DFT results

Task: estimate the GGA-PBEsol result for BaSrCa2Sb2O (I4mm, no. 107).
Answer: unit cell volume (14 atoms) 395.2 Å³ and volume per atom 28.23 Å³

Q: What does r2SCAN-L give for Pd4CuGaP (P4/mmm, no. 123)?
A: The unit cell volume (7 atoms) is 102.9 Å³ and the volume per atom is 14.70 Å³.

Q: What does r2SCAN+rVV10 give for BiSbSeBr (R-3m, no. 166)?
A: The unit cell volume (hexagonal axes, 24 atoms) is 779.8 Å³ and the volume per atom is 32.49 Å³.

Q: What does r2SCAN+U give for CuReO4 (I-4, no. 82)?
A: The unit cell volume (12 atoms) is 270.8 Å³ and the volume per atom is 22.57 Å³.